Simulation summary

r2SCAN+U run on hexagonal CoFNa₂O₄P (No. 176) finished: hole mass (in the ab plane) = 38 m_e, hole mass (along c) = 3.4 m_e
PET-OMat-S (machine-learned potential) run on cubic Mo₆OSn₂ (No. 225) finished: lowest optical phonon at the zone centre (negative if imaginary) = 104.4 cm⁻¹